Simulation summary

compound, space group, case, functional, remark, result
YScSb₂, -, "film, in (001) orientation,, film thickness ~8 Å, {110}-oriented with respect to the parent cubic axes, As in place of the outermost Sb", DFT-HSE06, -, computed energy gap 0.5 eV
CaLa₂YCo, "P4/mmm, No. 123", -, DFT-r2SCAN, -, ratio of absorption cross-section to particle volume for a small sphere suspended in water at wavelengths of 400 to 700 nm 20 μm²/μm³; ratio of absorption cross-section to particle volume for a small sphere suspended in water at wavelengths of 700 to 1350 nm 6.5 μm²/μm³
NaGaTe2, Pna21, -, evGW0 from r2SCAN, -, evGW0 direct band gap 2.98 eV
Sc₃Si₅/AlGaSb₂(110), -, -, r2SCAN with HSE06 band edges, this method failed a lab check: a barrier's change between two contacts on one III–V crystal; this method failed a lab check: a barrier's change between two nitrides or other such compounds on Si or Ge, n-type Schottky barrier 0.39 eV; p-type Schottky barrier 0.46 eV
SeS, "Fddd, No. 70", -, r2SCAN+rVV10, -, Se 4p electron count per atom (filled states) 4.0; Se 4p-band center vs. VBM (occupied states) -3.46 eV; S 3p electron count per atom (filled states) 4.2; S 3p-band center vs. VBM (occupied states) -3.65 eV
Cr4ZnGaC2, P-6m2, -, DFT-r2SCAN, -, electric field gradient V_zz at Zn -10.0 ×10²¹ V/m²; η_Q(Zn) 0.00; magnitude of C_Q(Zn) 29.5 MHz; highest Zn NQR frequency 8.85 MHz; electric field gradient V_zz at Ga -15.0 ×10²¹ V/m²; η_Q(Ga) 0.00
W2AlSi3, P4mm, -, DFT-r2SCAN, -, lightness in the CIE L*a*b* color space 70; CIELAB a* -1; CIELAB yellow-blue coordinate b* -3; C*_ab 3
C, Fd-3m, Al on C's site next to As on C's site, DFT-r2SCAN, -, transition level ε(+2/+1) measured from the VBM 0.13 eV; transition level ε(+1/0) measured from the VBM 0.76 eV